compound, symmetry, method, hull distance [meV atom⁻¹], E_coh [eV per atom], calculated density [g/cm^3]
Ag2OSr6, "P21/c, no. 14", r²SCAN, 59, 2.88, 4.05
CsInMo2O8, "P-3m1, no. 164", r²SCAN, 0.0, 5.24, 3.88
Ca10O25V6, "P-6, no. 174", r²SCAN, 0.0, 6.02, 3.13
AgBrClRb, "Cmcm, no. 63", r2SCAN+rVV10, 23, 3.03, 4.51